When Sr$_2$Sn (No. 62) is calculated with r2SCAN+SOC (remark: The undoped crystal's own electrons and holes change the coefficient by 10 μV/K or more up to 10¹⁸ per cm³ at 600 K and up to 10¹⁹ at 900 K, and the second set's often at heavier doping and lower temperature too. Those values, of which some even have their sign reversed, hang on the gap, and on giving electrons and holes the same relaxation time. r2SCAN usually makes a gap too narrow. HSE06 gives these bands a gap of 0.57 eV), the Seebeck coefficient α at 300 K without doping is -281 μV/K, the Seebeck coefficient α at 600 K without doping is -231 μV/K and the Seebeck coefficient α at 900 K without doping is -229 μV/K.